{"compound": "In3AlAs2Sb2", "space_group": "Cmm2", "method": "hybrid DFT (HSE06)", "lattice constant a [Å]": 8.775, "lattice constant b [Å]": 8.821, "lattice constant c [Å]": 6.227, "density [g/cm³]": 5.270, "mean distance to the nearest neighbour [Å]": 2.614, "shortest distance from As to its first shell of neighbours [Å]": 2.518}
{"compound": "CsRbSe", "space_group": "F-43m, cubic", "method": "MS1", "energy of formation [eV per atom]": -1.15}
{"compound": "PtRb2Se2", "space_group": "Immm, orthorhombic", "system": "(100) in-plane biaxial strain of +2.4%", "method": "DFT (r2SCAN)", "volume [Å³ per atom]": 30.7}
{"compound": "PSiTi4", "space_group": "P4/mcc, tetragonal", "method": "DFT (r2SCAN)", "nearest neighbours (P–P) [Å]": 2.47, "nearest neighbours (Si–Si) [Å]": 2.47, "nearest neighbours (Ti–P) [Å]": 2.56}
{"compound": "Li2V(CO3)(PO4)", "space_group": "P21", "method": "r2SCAN+U", "electron mass (along b) [m_e]": 4.9}
{"compound": "AlB2Mn2O8Y", "space_group": "Pc, monoclinic", "method": "r2SCAN+U", "nearest neighbours (B–O) [Å]": 1.36, "nearest neighbours (Al–O) [Å]": 1.84, "nearest neighbours (Mn–O) [Å]": 2.10, "nearest neighbours (Y–O) [Å]": 2.17}
{"compound": "cubic In2O3(110)/orthorhombic ScAlO3(100) interface", "method": "r2SCAN+rVV10", "work of separation [J/m²]": 1.89, "shortest distance across [Å]": 2.06, "interface dipole [eV]": -0.43}
{"compound": "scheelite-type zirconium silicate", "method": "DFT (r2SCAN)", "percent change of axes for 1 percent of volume (a)": 0.25, "percent change of axes for 1 percent of volume (c)": 0.49}
{"compound": "O6PSrV", "space_group": "P21/c, monoclinic", "method": "DFT (r2SCAN)", "shear modulus [GPa]": 38.5, "Young's modulus [GPa]": 100, "Poisson ratio": 0.30, "density [g/cm³]": 3.86, "hydrostatic bulk modulus [GPa]": 79.1, "universal anisotropy index": 0.66}
{"compound": "La3Ni", "space_group": "P21/m, monoclinic", "method": "DFT (r2SCAN)", "energy of formation [eV per atom]": -0.14, "experiment": "La3Ni (Pnma): formation enthalpy = -52.1 kJ/mol"}
{"compound": "Ti2CoPt", "space_group": "P4/mmm", "method": "DFT (r2SCAN)", "elastic constant (C11) [GPa]": 258, "elastic constant (C12) [GPa]": 86.4, "elastic constant (C13) [GPa]": 151, "elastic constant (C33) [GPa]": 288, "elastic constant (C44) [GPa]": 76.6, "elastic constant (C66) [GPa]": 61.7}
{"compound": "Mg2Ga2Sb2TeSe", "space_group": "Pm", "method": "hybrid DFT (HSE06)", "theoretical band gap [eV]": 1.47}
{"compound": "KTe (dipotassium ditelluride)", "space_group": "Pbam, orthorhombic", "system": "(001) in-plane biaxial strain of -2.4%", "method": "DFT (r2SCAN)", "lowest optical phonon at the zone centre (negative if imaginary) [cm⁻¹]": 26.96, "mean electronic relative permittivity": 6.673, "long-wavelength refractive index (mean over directions)": 2.583}
{"compound": "CaLa2Rh", "space_group": "R-3m, rhombohedral", "method": "DFT (r2SCAN)", "width of hyperbolic range [eV]": 0.00, "mean interband ε2 from 800 to 2500 nm": 32}
{"compound": "FeB-type NdPt", "method": "DFT (r2SCAN)", "reflectance (450 nm) [%]": 50, "reflectance (550 nm) [%]": 45, "reflectance (633 nm) [%]": 42, "reflectance (650 nm) [%]": 42}
{"compound": "La2MgO4", "space_group": "Cmce", "method": "hybrid DFT (HSE06)", "energy of formation [eV per atom]": -3.26}
{"compound": "CuTi6Zn5", "space_group": "Cmmm, orthorhombic", "method": "DFT (r2SCAN)", "electrons per atom (filled shells, Ti 3d)": 3.1, "band centre from the Fermi level (filled shells, Ti 3d) [eV]": -1.60, "electrons per atom (filled shells, Cu 3d)": 9.7, "band centre from the Fermi level (filled shells, Cu 3d) [eV]": -3.34, "electrons per atom (filled shells, Zn 3d)": 9.9, "band centre from the Fermi level (filled shells, Zn 3d) [eV]": -7.43}
{"compound": "MnO2 (manganese dioxide)", "space_group": "P-31m, trigonal", "method": "r2SCAN+U", "free path beyond which half of the heat is carried at 300 K by the Boltzmann equation in r2SCAN+U [nm]": 85.5, "share of the heat-carrying phonons' scattering that is by four-phonon collisions at 300 K by the Boltzmann equation in r2SCAN+U [%]": 1.8}
{"compound": "C2UY", "space_group": "R-3m, rhombohedral", "method": "DFT (r2SCAN)", "nearest neighbours (U–C) [Å]": 2.43, "nearest neighbours (Y–C) [Å]": 2.63}
{"compound": "β-titanium tribromide", "space_group": "P63/mcm, hexagonal", "method": "r2SCAN+U+rVV10", "highest phonon frequency [cm-1]": 315, "highest longitudinal phonon frequency at gamma [cm-1]": 312, "mean phonon frequency [cm-1]": 137, "Debye temperature of the mean phonon frequency [K]": 262, "widest phonon gap [cm-1]": 0, "zero point energy [meV/atom]": 25.4}
{"compound": "IMgNaNiO6", "space_group": "P312, trigonal", "method": "DFT (r2SCAN)", "electron mass (in the ab plane) [m_e]": 0.66, "electron mass (along c) [m_e]": 0.46}
{"compound": "In6ScZr", "space_group": "P4/mmm, tetragonal", "method": "DFT (r2SCAN)", "electrons per atom (filled shells, Sc 3d)": 2.0, "band centre from the Fermi level (filled shells, Sc 3d) [eV]": -1.91, "electrons per atom (filled shells, Zr 4d)": 3.3, "band centre from the Fermi level (filled shells, Zr 4d) [eV]": -2.20, "electrons per atom (filled shells, In 5s)": 1.1, "band centre from the Fermi level (filled shells, In 5s) [eV]": -5.90}
{"compound": "P42/mnm FeGa3(001) on F-43m CdS(100)", "method": "r2SCAN+rVV10 with HSE06 band edges", "valence offset (film less substrate) [eV]": 1.46, "conduction offset (film less substrate) [eV]": 0.269}
{"compound": "AlBeMn2", "space_group": "F-43m, cubic", "method": "DFT (r2SCAN)", "shear modulus [GPa]": 49, "Young's modulus [GPa]": 126}